First-principles data

We ran r²SCAN+U on LaMnPoO6 in C2/c and found that its magnetic moment is 0.00 μB/formula unit.

When Li2Co3SbO8 in R-3m is calculated with r²SCAN+U, the magnetic moment is 0.00 μB/formula unit.

When LuPd3 in Pm-3m, No. 221 is calculated with DFT (r2SCAN), the magnetic moment is 0.00 μB/formula unit.

We ran r²SCAN+rVV10 on K2CdSnO4 in C2, No. 5 and found that its magnetic moment is 0.00 μB/formula unit.

We ran DFT (r2SCAN) on ScWRe2C3 in P3m1, No. 156 and found that its magnetic moment is 0.00 μB/formula unit.

When Ba2TeO5 in Pnma, No. 62 is calculated with DFT (r2SCAN), the magnetic moment is 0.00 μB/formula unit.

When Ni6As in P63/m, No. 176 is calculated with DFT (PBE), the magnetic moment is 0.00 μB/formula unit.

We ran DFT (PBE) on Heusler MnNi2Sb in Fm-3m and found that its magnetic moment is 3.72 μB/formula unit.

We ran DFT (PBE) on MgOs2Si in P4/mmm and found that its magnetic moment is 0.00 μB/formula unit.

We ran HSEsol on rocksaline MgMoN2 and found that its magnetic moment is 0.00 μB/formula unit.

When Ni3As2O8 in P-1 is calculated with hybrid DFT (HSE06) (remark: doubtful: two programs disagree under PBEsol; other calculations of this phase find no net moment), the magnetic moment is 4.00 μB/formula unit.

When CsPuO2(CO3) in P63/mmc is calculated with DFT (r2SCAN), the magnetic moment is 0.00 μB/formula unit.

When Sb2AsSe2 in C2/m, No. 12 is calculated with r²SCAN+rVV10, the magnetic moment is 0.00 μB/formula unit.

When Rb2NiO3 in Cmcm, No. 63 is calculated with r²SCAN+rVV10, the magnetic moment is 0.00 μB/formula unit.

We ran DFT (r2SCAN) on Mg4Ni3Pd in R-3m, No. 166 and found that its magnetic moment is 0.69 μB/formula unit.

We ran LAK on Fe2P-type Co2P and found that its magnetic moment is 1.74 μB/formula unit.

We ran r²SCAN+rVV10 on Fr2RuBr6 in Fm-3m and found that its magnetic moment is 2.00 μB/formula unit.